{"formula": "Ca4SnSiO8", "sg": "No. 65", "xc": "B3LYP", "computed Eg^dir [eV]": 5.767}